Computed values

Compound & Symmetry & Method & Result \\
\hline
F9 Ni1 Pb2 Rb3 & P-3m1 & r²SCAN+U & occupation n_3d per Ni atom 8.1; occupied Ni 3d band center relative to the valence band maximum -2.19 eV; occupation n_2p per F atom 5.7; occupied F 2p band center relative to the valence band maximum -3.44 eV \\
Cr1 Se4 Ti1 & P2/m & r²SCAN+rVV10 & occupation n_3d per Cr atom 4.8; DOS-weighted average of E − E_F over occupied Cr 3d states -2.13 eV; occupation n_3d per Ti atom 2.7; DOS-weighted average of E − E_F over occupied Ti 3d states -2.63 eV; occupation n_4p per Se atom 4.4; DOS-weighted average of E − E_F over occupied Se 4p states -2.71 eV \\